[ensemble Monte Carlo (on r2SCAN's valleys corrected by HSE06)] Na2BeSe2 in Ibam, bands: hse06, direction: fastest, kelvin: 300, field: 100, length: 50: maximum of the electron velocity–field curve = 1.27 10⁷ cm/s, field strength at which the electron drift velocity rises to 90% of its maximum = 94 kV/cm, drop in electron drift velocity from its peak to its value at twice the peak field = 14 %, drift velocity of electrons in an electric field of 100 kV/cm = 1.18 10⁷ cm/s, electron ⟨E⟩ at 100 kV/cm = 0.113 eV, transient electron drift velocity averaged over the initial 50 nm at 100 kV/cm = 1.13 10⁷ cm/s
[ensemble Monte Carlo (on r2SCAN's valleys corrected by HSE06)] LiAl2AsSe2 in I-4m2, bands: hse06, direction: fastest, kelvin: 300, field: 100, length: 50: maximum of the electron velocity–field curve = 1.58 10⁷ cm/s, field strength at which the electron drift velocity rises to 90% of its maximum = 68 kV/cm, drop in electron drift velocity from its peak to its value at twice the peak field = 19 %, drift velocity of electrons in an electric field of 100 kV/cm = 1.57 10⁷ cm/s, electron ⟨E⟩ at 100 kV/cm = 0.191 eV, transient electron drift velocity averaged over the initial 50 nm at 100 kV/cm = 1.60 10⁷ cm/s
[ensemble Monte Carlo (on r2SCAN's valleys corrected by HSE06, with an input set by hand)] AsP in P3m1, bands: hse06, direction: fastest, kelvin: 300, field: 100, length: 50, screening: 0.019 (remark: with an input chosen by hand, with couplings borrowed from higher states): maximum of the electron velocity–field curve = 1.20 10⁷ cm/s, field strength at which the electron drift velocity rises to 90% of its maximum = 41 kV/cm, drop in electron drift velocity from its peak to its value at twice the peak field = 9 %, drift velocity of electrons in an electric field of 100 kV/cm = 1.15 10⁷ cm/s, electron ⟨E⟩ at 100 kV/cm = 0.295 eV, transient electron drift velocity averaged over the initial 50 nm at 100 kV/cm = 1.64 10⁷ cm/s
[ensemble Monte Carlo (on r2SCAN's valleys corrected by HSE06)] CaAu2O4 in I41/a (remark: still rising where the simulation ends): maximum of the electron velocity–field curve = 0.59 10⁷ cm/s